DFT results

| compound | space group | functional | result |
|---|---|---|---|
| rhombohedral RbNa2YCl6 | R3 | r2SCAN+rVV10 | unit-cell volume (hexagonal axes, Z = 3) 840.9 Å³ |
| monoclinic GaNbWS5 | Pm | r2SCAN+rVV10 | unit-cell volume 294.7 Å³; number of atoms in the cell 16; volume per atom 18.42 Å³ |